Calculated properties

crystal, symmetry, theory, result
YbFe4Ge2, P42/mnm, r²SCAN, magnetisation μ_0M 1.12 T; Fermi-level spin polarization -40 %
Mg2ZrZn4, Immm, r²SCAN, ε_1 at 633 nm -5.3; imaginary part of the relative permittivity at 633 nm 21